PET-OMat, harmonic, on a structure that the potential relaxed and DFT didn't predicts that SrCuMn2O5 (Pnma) has a frequency of the softest zone-centre optic mode with a machine-learning interatomic potential (negative when imaginary) of 78 1/cm, a highest zone-centre mode wavenumber from an ML force field neglecting LO/TO splitting of 618 1/cm, a MLIP-predicted frequency of the softest cell-doubling mode (negative for an unstable mode) of 43 1/cm, a most negative phonon frequency (MLIP, 0 if no imaginary modes) of 0 1/cm, a maximum phonon frequency (machine-learning potential) of 619 1/cm and an average phonon frequency from a machine-learning interatomic potential of 307 1/cm.
a learned potential, harmonic, on a structure that the potential relaxed and DFT didn't gives (SF3)(BF4) (P213) a frequency of the softest zone-centre optic mode with a machine-learning interatomic potential (negative when imaginary) of 36 1/cm, a highest zone-centre mode wavenumber from an ML force field neglecting LO/TO splitting of 1218 1/cm, a MLIP-predicted frequency of the softest cell-doubling mode (negative for an unstable mode) of 21 1/cm, a most negative phonon frequency (MLIP, 0 if no imaginary modes) of 0 1/cm, a maximum phonon frequency (machine-learning potential) of 1239 1/cm and an average phonon frequency from a machine-learning interatomic potential of 436 1/cm.
PET-MAD, harmonic, on a structure that the potential relaxed and DFT didn't predicts that Bi2SnS5 (P21/m) has a frequency of the softest zone-centre optic mode with a machine-learning interatomic potential (negative when imaginary) of -14 1/cm, a highest zone-centre mode wavenumber from an ML force field neglecting LO/TO splitting of 344 1/cm, a MLIP-predicted frequency of the softest cell-doubling mode (negative for an unstable mode) of -16 1/cm, a most negative phonon frequency (MLIP, 0 if no imaginary modes) of -16 1/cm and a maximum phonon frequency (machine-learning potential) of 344 1/cm.